Computed values

1. C10H9BrN4OS (P-1): r2SCAN+rVV10 E_hull 306 meV atom⁻¹, E_coh 4.83 eV per atom, D_calc 1.83 g cm⁻³
2. SrGe2Br6 (P21/c, monoclinic): r2SCAN+rVV10 E_hull 39 meV atom⁻¹, E_coh 3.25 eV per atom, D_calc 3.95 g cm⁻³
3. lead holmium indium bromide PbHoInBr6 (P-31c, trigonal): r2SCAN+rVV10 (remark: 4f levels left out) E_hull 33 meV atom⁻¹, D_calc 4.91 g cm⁻³, energy of formation including the spin-orbit interaction -1.402 eV per atom
4. tungsten chromium silicide WCr2Si6 (C222, orthorhombic): r2SCAN E_hull 57 meV atom⁻¹, E_coh 5.00 eV per atom, D_calc 6.87 g cm⁻³, energy of formation including the spin-orbit interaction -0.218 eV per atom
5. MoSb2O6 (P-1, triclinic): r2SCAN E_hull 0.0 meV atom⁻¹, E_coh 4.81 eV per atom, D_calc 5.60 g cm⁻³, energy of formation including the spin-orbit interaction -1.718 eV per atom
6. β-Li2TiO3 (C2/c): r2SCAN E_hull 0.0 meV atom⁻¹, E_coh 5.60 eV per atom, D_calc 3.46 g cm⁻³; vs measured: density 3.42 g/cm³
7. Li4CuV5O15Cl (P4): r2SCAN+U E_hull 64 meV atom⁻¹, D_calc 2.82 g cm⁻³
8. cesium copper chloride Cs3Cu2Cl7 (Ccce, orthorhombic): r2SCAN+rVV10 E_hull 0.0 meV atom⁻¹, E_coh 3.28 eV per atom, D_calc 3.79 g cm⁻³
9. thallium manganese fluoride TlMnF6 (P-1, triclinic): r2SCAN+U E_hull 24 meV atom⁻¹, D_calc 5.56 g cm⁻³, energy of formation including the spin-orbit interaction -2.357 eV per atom
10. In3O3(PO4) (R3m, rhombohedral): r2SCAN E_hull 70 meV atom⁻¹, E_coh 4.77 eV per atom, D_calc 5.29 g cm⁻³
11. Rb5AsSe4Cl2 (Amm2): r2SCAN+rVV10 E_hull 71 meV atom⁻¹, E_coh 3.07 eV per atom, D_calc 3.35 g cm⁻³
12. K10Se4S (I4/m): r2SCAN+rVV10 E_hull 1 meV atom⁻¹, E_coh 2.83 eV per atom, D_calc 2.26 g cm⁻³
13. rubidium thallium copper selenide RbTlCu2Se2 (Cmcm, orthorhombic): r2SCAN+rVV10 E_hull 57 meV atom⁻¹, E_coh 3.33 eV per atom, D_calc 5.90 g cm⁻³, energy of formation including the spin-orbit interaction -0.502 eV per atom
14. sodium lithium titanium selenide NaLi3TiSe4 (P-43m, cubic): r2SCAN+rVV10 E_hull 41 meV atom⁻¹, E_coh 3.75 eV per atom, D_calc 2.95 g cm⁻³
15. cesium potassium europium fluoride Cs2KEuF6 (P-1, triclinic): r2SCAN E_hull 0.0 meV atom⁻¹, E_coh 4.35 eV per atom, D_calc 4.40 g cm⁻³
16. Er-Ga compound Er3Ga2 (I4/mcm, tetragonal): r2SCAN E_hull 0.0 meV atom⁻¹, D_calc 8.87 g cm⁻³
17. cubic Cu2O(SeO3): r2SCAN E_hull 8 meV atom⁻¹, E_coh 3.88 eV per atom, D_calc 5.04 g cm⁻³
18. BaSiTeO6 (P-31c, trigonal): r2SCAN E_hull 18 meV atom⁻¹, E_coh 5.18 eV per atom, D_calc 5.14 g cm⁻³, energy of formation including the spin-orbit interaction -2.281 eV per atom
19. K2Pb2Te2Se (C2/m): r2SCAN+rVV10 E_hull 94 meV atom⁻¹, E_coh 3.02 eV per atom, D_calc 5.02 g cm⁻³, energy of formation including the spin-orbit interaction -0.728 eV per atom
20. C14H8I2N4 (P21/c, monoclinic): r2SCAN+rVV10 E_hull 462 meV atom⁻¹, E_coh 5.07 eV per atom, D_calc 2.15 g cm⁻³, energy of formation including the spin-orbit interaction 0.246 eV per atom
21. Li3Sn2Cl7 (Cmc21): r2SCAN E_hull 40 meV atom⁻¹, E_coh 3.26 eV per atom, D_calc 2.90 g cm⁻³, energy of formation including the spin-orbit interaction -1.562 eV per atom
22. Ce2NI3 (C2/m, monoclinic): r2SCAN+rVV10 E_hull 44 meV atom⁻¹, E_coh 4.70 eV per atom, D_calc 5.68 g cm⁻³, energy of formation including the spin-orbit interaction -1.708 eV per atom
23. rubidium nickel palladium chloride Rb2NiPdCl6 (Fm-3m, cubic): r2SCAN+U E_hull 51 meV atom⁻¹, D_calc 3.80 g cm⁻³
24. TlGeBrF2 (P21/m, monoclinic): r2SCAN+rVV10 E_hull 63 meV atom⁻¹, E_coh 3.62 eV per atom, D_calc 5.60 g cm⁻³, energy of formation including the spin-orbit interaction -1.642 eV per atom